First-principles data

When the manganese rhodium copper antimonide Mn2Rh5CuSb2 (R3m) is calculated with r2SCAN, the elastic shear modulus is 46 GPa and the E-modulus is 126 GPa.
When HgPo (Fm-3m) is calculated with r²SCAN+rVV10, the elastic shear modulus is 17 GPa and the E-modulus is 46 GPa.
We ran r2SCAN on tetragonal barium carbodiimide and found that its elastic shear modulus is 30 GPa and its E-modulus is 77 GPa.
We ran r2SCAN on LaV2Si2C (P4/mmm) and found that its elastic shear modulus is 109 GPa and its E-modulus is 260 GPa.
When the tungsten cobalt boride WCoB (Pnma) is calculated with PBE, the elastic shear modulus is 196 GPa and the E-modulus is 492 GPa.
When TiO (P-62m) is calculated with r2SCAN, the elastic shear modulus is 145 GPa and the E-modulus is 360 GPa.
We ran r2SCAN on the niobium platinum carbide Nb2PtC (P63/mmc) and found that its elastic shear modulus is 73 GPa and its E-modulus is 198 GPa.
When divanadium phosphide (V2P) (Pnma) is calculated with r2SCAN, the elastic shear modulus is 114 GPa and the E-modulus is 291 GPa.
We ran r²SCAN+rVV10 on the mercury uranium oxide Hg2UO4 (R-3m) and found that its elastic shear modulus is 12.4 GPa and its E-modulus is 36 GPa.
When beryllium telluride (BeTe) (P63mc) is calculated with r2SCAN, the elastic shear modulus is 43 GPa and the E-modulus is 103 GPa.
We ran r²SCAN+rVV10 on Th(PO4)Cl (P21/c) and found that its elastic shear modulus is 37.4 GPa and its E-modulus is 97.2 GPa.
When YbHfO3 (Pnma) is calculated with r2SCAN, the elastic shear modulus is 91 GPa and the E-modulus is 233 GPa.